## Ni₃Sc₅Y₂ (Cmc2₁)
r2SCAN results
E above hull: 53 meV atom⁻¹
cohesive energy of the solid: 4.48 eV atom⁻¹
DOS at E_F: 0.96 per eV per atom
band-structure Sommerfeld coefficient γ_band: 22.7 mJ/(mol K²)
ρ: 4.49 g/cm^3

## Li3PuN3 (I4/mmm)
r2SCAN results
E above hull: 0.0 meV atom⁻¹
cohesive energy of the solid: 4.08 eV atom⁻¹
DOS at E_F: 0.05 per eV per atom
band-structure Sommerfeld coefficient γ_band: 0.84 mJ/(mol K²)
ρ: 6.34 g/cm^3
formation energy per atom including spin-orbit coupling: -0.941 eV atom⁻¹

## In₃Rh₂Zr₂ (C2/m)
r2SCAN results
E above hull: 76 meV atom⁻¹
cohesive energy of the solid: 4.79 eV atom⁻¹
DOS at E_F: 0.53 per eV per atom
band-structure Sommerfeld coefficient γ_band: 8.82 mJ/(mol K²)
ρ: 8.74 g/cm^3

## IrRh₂YC (P4/mmm)
r2SCAN results
E above hull: 68 meV atom⁻¹
cohesive energy of the solid: 6.43 eV atom⁻¹
DOS at E_F: 0.15 per eV per atom
band-structure Sommerfeld coefficient γ_band: 1.80 mJ/(mol K²)
ρ: 11.46 g/cm^3
formation energy per atom including spin-orbit coupling: -0.464 eV atom⁻¹

## Ba₄S₃ (R-3m)
r²SCAN+rVV10 results
E above hull: 34 meV atom⁻¹
cohesive energy of the solid: 4.66 eV atom⁻¹
DOS at E_F: 0.29 per eV per atom
band-structure Sommerfeld coefficient γ_band: 4.69 mJ/(mol K²)
ρ: 4.05 g/cm^3

## Rh₃BSb (P-1)
r2SCAN results
E above hull: 4 meV atom⁻¹
cohesive energy of the solid: 5.42 eV atom⁻¹
DOS at E_F: 0.32 per eV per atom
band-structure Sommerfeld coefficient γ_band: 3.75 mJ/(mol K²)
ρ: 10.46 g/cm^3
formation energy per atom including spin-orbit coupling: -0.402 eV atom⁻¹

## Hf3Si (I4/mmm)
r2SCAN results
E above hull: 323 meV atom⁻¹
cohesive energy of the solid: 6.21 eV atom⁻¹
DOS at E_F: 0.51 per eV per atom
band-structure Sommerfeld coefficient γ_band: 4.84 mJ/(mol K²)
ρ: 11.95 g/cm^3
formation energy per atom including spin-orbit coupling: -0.269 eV atom⁻¹

## Bi₂FeZr₃Sc₃ (P-62m)
r2SCAN results
E above hull: 111 meV atom⁻¹
cohesive energy of the solid: 4.61 eV atom⁻¹
DOS at E_F: 0.54 per eV per atom
band-structure Sommerfeld coefficient γ_band: 11.52 mJ/(mol K²)
ρ: 7.28 g/cm^3
formation energy per atom including spin-orbit coupling: -0.324 eV atom⁻¹